compound	symmetry	functional	result
CsInH	R-3m	HSE06	theoretical band gap with spin-orbit coupling 0.11 eV; theoretical least direct gap with spin-orbit coupling 0.19 eV
Ca₂Pt	P-62m	r2SCAN	theoretical band gap with spin-orbit coupling 0.00 eV
Ni₂Cu₃Au₂	C2/m	r2SCAN	theoretical band gap with spin-orbit coupling 0.00 eV
TeSeBr	Cmcm	HSE06	theoretical band gap with spin-orbit coupling 0.00 eV
TiMnCoPt	F-43m	r2SCAN	theoretical band gap with spin-orbit coupling 0.00 eV
Ti₄Ta₂C₃S₃	C2/c	HSE06	theoretical band gap with spin-orbit coupling 0.00 eV
Ba3Al2Sb4	C2/m	HSE06	theoretical band gap with spin-orbit coupling 0.00 eV
SrPd₂Sn	R-3m	r2SCAN	theoretical band gap with spin-orbit coupling 0.00 eV